According to DFT-r2SCAN, the (201) facet of KPd<sub>2</sub>Pb<sub>2</sub> in C2/m has a γ<sub>surf</sub> of 0.51 J/m2.
According to HSE12s, the (111) surface of Mg2C in Fm-3m (12.5 Å film) (remark: doubtful: it includes the strain energy of another functional's geometry) has a γ<sub>surf</sub> of 0.99 J/m2.
According to revTPSS, the (11-20) facet of CsTlO<sub>2</sub> in R-3m (7.1 Å film) (remark: doubtful: it includes the strain energy of another functional's geometry) has a γ<sub>surf</sub> of 0.24 J/m2.
According to r²SCAN+rVV10, the (0001) surface of rhombohedral NdOF in R-3m has a γ<sub>surf</sub> of 0.65 J/m2.
According to DFT-r2SCAN, the (101) facet of SmZn<sub>2</sub>Al<sub>2</sub> in I4/mmm (Zn-terminated, with Al beneath) has a γ<sub>surf</sub> of 1.50 J/m2.
According to DFT-r2SCAN, the (100) facet of BiCu<sub>16</sub>Zn<sub>8</sub>Si<sub>7</sub>Te<sub>31</sub>I in Cm (remark: may be polar) has a γ<sub>surf</sub> of 0.38 J/m2.
At the r²SCAN+rVV10 level, the (31-3) facet of AgCd<sub>2</sub>InS<sub>4</sub> in Cm shows a γ<sub>surf</sub> of 0.56 J/m2.
According to DFT-r2SCAN, the (100) facet of Hf<sub>2</sub>Nb<sub>2</sub>Fe<sub>4</sub>Ge<sub>3</sub>Si<sub>4</sub> in I4/mmm has a γ<sub>surf</sub> of 1.80 J/m2.
According to DFT-r2SCAN, the (10-10) facet of NdAgPb in P6<sub>3</sub>mc (AgPb-terminated, with 2 Nd beneath) has a γ<sub>surf</sub> of 1.18 J/m2.
At the DFT-r2SCAN level, the (100) facet of Zr<sub>2</sub>WO<sub>4</sub>(PO<sub>4</sub>)<sub>2</sub> in Pbcn (O-terminated, with O, O and P beneath) shows a γ<sub>surf</sub> of 0.82 J/m2.
At the r²SCAN+rVV10 level, the (100) facet of HgBiSb in C2/m shows a γ<sub>surf</sub> of 0.39 J/m2.
According to DFT-r2SCAN, the (10-11) facet of ZrMn<sub>2</sub>Ir<sub>3</sub> in P-3m1 has a γ<sub>surf</sub> of 2.17 J/m2.
At the DFT-r2SCAN level, the (151) facet of Sr<sub>2</sub>Pt<sub>8</sub>P in Amm2 shows a γ<sub>surf</sub> of 1.38 J/m2.
According to DFT-r2SCAN, the (110) facet of cubic Laves phase SrPt<sub>2</sub> (terminated by a half-occupied layer of Pt, with SrPt beneath) has a γ<sub>surf</sub> of 1.30 J/m2.
At the DFT-r2SCAN level, the (100) surface of MgCd3S4 in P-43m shows a γ<sub>surf</sub> of 0.66 J/m2.
At the r²SCAN+SOC level, the (11-20) facet of LaPd<sub>2</sub>Ga in R-3m (13.1 Å film) (remark: doubtful: it includes the strain energy of another functional's geometry) shows a γ<sub>surf</sub> of 1.18 J/m2.
According to DFT-PBEsol, the (010) facet of Ca<sub>3</sub>Mg<sub>2</sub>In<sub>3</sub> in Immm (12.3 Å film) has a γ<sub>surf</sub> of 0.68 J/m2.
At the DFT-PBEsol level, the (001) facet of MgRh<sub>2</sub>Si in Cmcm (10.5 Å film) shows a γ<sub>surf</sub> of 2.18 J/m2.
According to DFT-r2SCAN, the (101) facet of scheelite-type KTcO<sub>4</sub> has a γ<sub>surf</sub> of 0.22 J/m2.
According to DFT-r2SCAN, the (10-1) facet of Cu<sub>16</sub>InAl<sub>15</sub>Se<sub>16</sub>S<sub>16</sub> in C2 has a γ<sub>surf</sub> of 0.89 J/m2.
According to DFT-r2SCAN, the (100) facet of Ta<sub>2</sub>CN in P4/mmm (terminated by a half-occupied layer of TaC, with TaN beneath) has a γ<sub>surf</sub> of 1.94 J/m2.
At the r²SCAN+rVV10 level, the (31-1) facet of B<sub>4</sub>C in Cm (remark: may be polar) shows a γ<sub>surf</sub> of 3.46 J/m2.
According to r²SCAN+rVV10, the (120) facet of SiS2-type BeBr<sub>2</sub> (Br-terminated, with Be<sub>2</sub>Br<sub>2</sub> beneath) has a γ<sub>surf</sub> of 0.11 J/m2.
According to PET-OMat-S (machine-learned potential), the (001) facet of Y<sub>2</sub>GaTe in Cmcm (6.2 Å film) has a γ<sub>surf</sub> of 0.95 J/m2.
At the DFT-r2SCAN level, the (010) surface of Ni4GaP in Pmc21 (no spin) shows a γ<sub>surf</sub> of 1.63 J/m2.
According to r²SCAN+rVV10, the (0001) facet of BiSBr in P-3m1 has a γ<sub>surf</sub> of 0.11 J/m2.
According to PET-OMat-S (machine-learned potential), the (11-20) surface of HfZr2SiC4 in P3m1 (3.4 Å film) has a γ<sub>surf</sub> of 1.10 J/m2.
According to DFT-r2SCAN, the (10-10) facet of Ta<sub>3</sub>GeC<sub>2</sub> in P6<sub>3</sub>/mmc has a γ<sub>surf</sub> of 1.84 J/m2.
At the HSE12s level, the (110) facet of Ag<sub>2</sub>GeS<sub>2</sub>Se in Cmc2<sub>1</sub> (6.0 Å film) (remark: doubtful: it includes the strain energy of another functional's geometry) shows a γ<sub>surf</sub> of 0.29 J/m2.
According to DFT-r2SCAN, the (11-21) facet of ZrCoSn in P-62m has a γ<sub>surf</sub> of 1.50 J/m2.
At the DFT-r2SCAN level, the (110) surface of LaIrSi in P213 shows a γ<sub>surf</sub> of 1.38 J/m2.
According to DFT-r2SCAN, the (102) facet of NaPb<sub>4</sub>LaSe<sub>6</sub> in I4<sub>1</sub>/amd has a γ<sub>surf</sub> of 0.31 J/m2.